DFT results

[PET-OMAD-S (machine-learned potential)] wurtzite CdS (P6₃mc): cell volume = 99.01 Å³, number of atoms in the cell = 4
[PET-MAD-S 1.6 (machine-learned potential)] ScZnSn (Cmcm): cell volume = 235.9 Å³, number of atoms in the cell = 12
[SG4] cubic antiperovskite Sr₃GeO: cell volume = 126.2 Å³, number of formula units Z = 1
[PET-OMat-S (machine-learned potential)] NbVAl (Imma): cell volume = 189.4 Å³, number of atoms in the cell = 12
[PBEsol] Sr₂Ca₂FePtO₈ (Amm2): cell volume = 357.5 Å³, number of atoms in the cell = 28
[PET-OMat-S (machine-learned potential)] HgMn₂GeO₆ (R3): cell volume (hexagonal axes, Z = 3) = 346.8 Å³
[PBEsol] Zr₂AgAuCd₄ (Amm2): cell volume (16 atoms) = 313.5 Å³, volume per atom = 19.59 Å³
[PBEsol] Cs₂SiS₃ (C2/m): cell volume (24 atoms) = 777.6 Å³, volume per atom = 32.40 Å³
[r2SCAN] Sc₆RuGa₂ (P6̄2m): cell volume (9 atoms) = 186.7 Å³
[r2SCAN] ReRhPd₂Pt (P3̄m1): cell volume = 147.1 Å³, number of atoms in the cell = 10
[PBEsol] Ta₆Al₇ (R3̄m): cell volume (hexagonal axes, 39 atoms) = 619.8 Å³, volume per atom = 15.89 Å³
[r2SCAN] CdHg₄SeTe₄ (R3̄m): cell volume (hexagonal axes) = 820.5 Å³, number of formula units Z = 3
[r2SCAN] InTaO₄ (C2): cell volume = 584.3 Å³, number of formula units Z = 8, volume per atom = 12.17 Å³
[PET-OMat-S (machine-learned potential)] BaCaO2 (P4/nmm): cell volume (8 atoms) = 154.3 Å³, volume per atom = 19.28 Å³
[r2SCAN] PrTh3 (Pm-3m): cell volume (4 atoms) = 131.7 Å³
[SevenNet-0 (machine-learned potential)] MgMn₅Te₆ (P3m1): cell volume = 393.0 Å³, number of atoms in the cell = 12
[r2SCAN] NiBe2 (I4/mmm): cell volume = 50.88 Å³, number of atoms in the cell = 6
[SevenNet-0 (machine-learned potential)] TiNbCr₄ (F4̄3m): cell volume (24 atoms) = 330.4 Å³
[PBEsol] Pt₃Ni₂GeSi₄ (Amm2): cell volume (20 atoms) = 288.3 Å³
[vdW-DF-C09] Li3Ga2 (R-3m): cell volume (hexagonal axes) = 225.7 Å³, number of atoms in the cell = 15
[r2SCAN] Sc3Cu2Ga4 (C2/m): cell volume = 303.3 Å³, number of formula units Z = 2, volume per atom = 16.85 Å³
[PET-MAD-S 1.6+D3(BJ) (machine-learned potential)] Sr₂Ag₂PAs (P6̄m2): cell volume = 141.1 Å³, number of formula units Z = 1, volume per atom = 23.52 Å³
[r2SCAN+rVV10] CsNaYCl5 (C2/c): cell volume = 1034 Å³, number of atoms in the cell = 32
[CHGNet 0.3.0 (machine-learned potential)] Ti₄C₃N (R3̄m): cell volume (hexagonal axes) = 240.9 Å³, number of formula units Z = 3, volume per atom = 10.04 Å³
[rVV10] VSn₄Se₁₀ (C2/m): cell volume = 773.3 Å³, number of atoms in the cell = 30
[r2SCAN] Ta₂V₄Ga₃N₃ (C2/c): cell volume (Z = 4) = 593.3 Å³, volume per atom = 12.36 Å³
[r2SCAN+D3(BJ)] ordered In₀.₃₇₅Ga₀.₆₂₅Se₀.₆₂₅S₀.₃₇₅ (P3m1): cell volume (16 atoms) = 402.8 Å³
[PBEsol] TaWC₂ (P4/mmm): cell volume = 42.43 Å³, number of atoms in the cell = 4
[LDA] Sb₄S₃ (R3̄m): cell volume (hexagonal axes, 21 atoms) = 523.7 Å³
[PET-OMat-S+D3(BJ) (machine-learned potential)] Ag2S (Cmcm): cell volume (12 atoms) = 227.1 Å³
[r2SCAN] Sn3Ge4Te7 (C2/m): cell volume (Z = 2) = 811.7 Å³, volume per atom = 28.99 Å³
[PBEsol] ordered Li₂Te₀.₅Se₀.₅S₂ (C2/m): cell volume (20 atoms) = 371.1 Å³